Q: What does r2SCAN+D3(BJ) give for SSb2Te2 (space group P2/m) (under uniaxial strain of -1% in the [010] direction)?
A: The median energy of optical transitions is 1.858 eV, the energy relative to the unstrained structure is 0.601 meV/atom and the uniaxial tensile stress (negative in compression) is -0.644 GPa.

Task: estimate the PBEsol result for Cd5Hg3S8 (space group P3m1) (P3m1 order with 25% unlike pairs).
Answer: median energy of optical transitions 4.240 eV

Q: What does PBEsol give for AuCuI6K2 (space group I4/mmm)?
A: The median energy of optical transitions is 1.107 eV and the hole effective mass (harmonic mean over directions) is 0.215 mₑ.